DFT results

## HfTi2C3 in P-3m1
DFT-PBE results
density of states within about 0.2 eV of the Fermi level: 0.145 states/eV per atom

## tetragonal Ti2Ta intermetallic in I4/mmm
DFT-PBE results
density: 8.72 g/cm³
energy above competing phases: 94 meV/atom
cohesive energy: 6.14 eV/atom
states at Fermi level: 2.13 per eV per atom